First-principles data

Within r²SCAN+rVV10 with HSE06 band edges, a lithium substitutional on cadmium in ordered Cd0.75Zn0.25Te (space group P-43m) (under the most favorable growth conditions for the defect) is found to have a defect formation energy ΔH_D,q (q = +1, E_F = E_V) of 1.28 eV, a defect formation energy ΔH_D,q (q = 0, E_F = E_V) of 0.89 eV and a defect formation energy ΔH_D,q (q = -1, E_F = E_V) of 0.96 eV. Within r²SCAN with HSE06 band edges, Ho on In's site in ScInO3 (space group R-3) (in the growth that favours it most) is found to have a defect formation energy ΔH_D,q (q = 0, E_F = E_V) of 0.18 eV.